First-principles data

- monoclinic Pb2Hf2ZrO8 [C2/m], at 20 GPa: r2SCAN longest O bond length in the first coordination shell 2.304 Å, volumetric strain -14.34 %